{"compound": "RbLuF4", "space_group": "R-3m", "method": "DFT-PBE", "unit cell volume (hexagonal axes, Z = 3) [Å³]": 308.0, "volume per atom [Å³]": 17.11}
{"compound": "NbSe2Cl2", "space_group": "C2/m, monoclinic", "method": "HSE06+D3", "unit cell volume [Å³]": 440.2, "number of atoms in the cell": 20}
{"compound": "TlTaOI4", "space_group": "C2/m, monoclinic", "method": "r²SCAN+rVV10", "unit cell volume [Å³]": 445.3, "number of formula units Z": 2}
{"compound": "LiCu2Al2", "space_group": "P4/nmm, tetragonal", "method": "DFT-PBEsol", "unit cell volume [Å³]": 155.6, "number of formula units Z": 2}
{"compound": "CsY5Ni4Bi4Te2", "space_group": "P-3m1", "method": "r²SCAN+rVV10", "unit cell volume [Å³]": 421.4, "number of formula units Z": 1}
{"compound": "Ni9Sn2S2", "space_group": "I-4m2", "method": "DFT (r2SCAN)", "unit cell volume [Å³]": 335.7, "number of atoms in the cell": 26}
{"compound": "InGaAl2N4", "space_group": "I-4, tetragonal", "method": "r²SCAN+D3(BJ)-ATM", "unit cell volume [Å³]": 187.3, "number of formula units Z": 2}
{"compound": "Al5Sb3As2", "space_group": "Imm2, orthorhombic", "method": "PET-MAD-S 1.6 (machine-learned potential)", "unit cell volume [Å³]": 535.0, "number of atoms in the cell": 20}
{"compound": "LuNi4Ge", "space_group": "F-43m, cubic", "method": "hybrid DFT (HSE06)", "unit cell volume [Å³]": 316.6, "number of atoms in the cell": 24, "volume per atom [Å³]": 13.19}
{"compound": "SrGe2", "space_group": "P-3m1", "method": "DFT (r2SCAN)", "unit cell volume [Å³]": 76.16, "number of atoms in the cell": 3}
{"compound": "CdGeP2 chalcopyrite", "method": "DFT-PBEsol", "unit cell volume [Å³]": 354.7, "number of formula units Z": 4}
{"compound": "InSb3SeTe5", "space_group": "Pm", "method": "PET-OMat-S+D3(BJ) (machine-learned potential)", "unit cell volume (10 atoms) [Å³]": 302.4, "volume per atom [Å³]": 30.24}
{"compound": "Pb5Sb3O12F", "space_group": "P63/m, hexagonal", "method": "DFT (r2SCAN)", "unit cell volume [Å³]": 730.4, "number of formula units Z": 2}
{"compound": "Cs2Mg2(SO4)3", "space_group": "P213, cubic", "method": "hybrid DFT (HSE06)", "unit cell volume (Z = 4) [Å³]": 1064}
{"compound": "KRbCd2Ir2Cl12", "space_group": "C2, monoclinic", "method": "DFT (r2SCAN)", "unit cell volume [Å³]": 1043, "number of formula units Z": 2, "volume per atom [Å³]": 28.96}
{"compound": "Hg5ZnS4TeSe", "space_group": "Pm, monoclinic", "method": "DFT (r2SCAN)", "unit cell volume [Å³]": 323.3, "number of formula units Z": 1}
{"compound": "RbCs4AuP2", "space_group": "R-3m", "method": "DFT-PBEsol", "unit cell volume (hexagonal axes, 24 atoms) [Å³]": 856.3, "volume per atom [Å³]": 35.68}
{"compound": "NaLa2C3O9F", "space_group": "P-6m2, hexagonal", "method": "DFT-PBEsol", "unit cell volume (Z = 1) [Å³]": 192.1}
{"compound": "Cs3(CO3)F", "space_group": "R-3c, rhombohedral", "method": "r²SCAN+rVV10", "unit cell volume (hexagonal axes) [Å³]": 1044, "number of atoms in the cell": 48}
{"compound": "AgCu", "space_group": "R-3m, rhombohedral", "method": "EAM (force field)", "unit cell volume (hexagonal axes, 6 atoms) [Å³]": 89.65, "volume per atom [Å³]": 14.94}
{"compound": "CsRb2KH4", "space_group": "P4/mmm", "method": "N12", "unit cell volume [Å³]": 220.0, "number of atoms in the cell": 8, "volume per atom [Å³]": 27.50}
{"compound": "MgHgGe2P4", "space_group": "I-4, tetragonal", "method": "SevenNet-0+D3(BJ) (machine-learned potential)", "unit cell volume [Å³]": 351.8, "number of formula units Z": 2, "volume per atom [Å³]": 21.99}
{"compound": "Zr3TiO", "space_group": "Pm-3m, cubic", "method": "r²SCAN+rVV10", "unit cell volume [Å³]": 89.00, "number of atoms in the cell": 5}
{"compound": "PbBr2", "space_group": "P42/mnm", "method": "r²SCAN+rVV10", "unit cell volume (Z = 2) [Å³]": 226.6}
{"compound": "Zr6InGa", "space_group": "Pm-3, cubic", "method": "SevenNet-l3i5 (machine-learned potential)", "unit cell volume [Å³]": 174.7, "number of formula units Z": 1}
{"compound": "AlB4P4Sb", "space_group": "I-4, tetragonal", "method": "PET-OMat-S (machine-learned potential)", "unit cell volume [Å³]": 290.8, "number of atoms in the cell": 20, "volume per atom [Å³]": 14.54}
{"compound": "Th6PSe3S2", "space_group": "C2/m, monoclinic", "method": "r²SCAN+rVV10", "unit cell volume (24 atoms) [Å³]": 597.8}
{"compound": "Pt10InSn", "space_group": "C2/m, monoclinic", "method": "hybrid DFT (HSE06)", "unit cell volume [Å³]": 379.6, "number of atoms in the cell": 24}
{"compound": "Pt3TeSSe4", "space_group": "Cm, monoclinic", "method": "r²SCAN+D3(BJ)", "unit cell volume [Å³]": 385.6, "number of atoms in the cell": 18, "volume per atom [Å³]": 21.42}
{"compound": "ZrMn2Cd3", "space_group": "P4/mmm, tetragonal", "method": "MACE-MPA-0 (machine-learned potential)", "remark": "doubtful: it relaxed to a cell whose proportions differ from the given one's by over 8%", "unit cell volume (Z = 1) [Å³]": 115.0, "volume per atom [Å³]": 19.16}
{"compound": "NbNi3Si2", "space_group": "C2/m, monoclinic", "method": "DFT-PBEsol", "unit cell volume [Å³]": 442.5, "number of formula units Z": 6}
{"compound": "IrSe2", "space_group": "Pa-3", "method": "DFT-PBEsol", "unit cell volume (Z = 4) [Å³]": 217.0}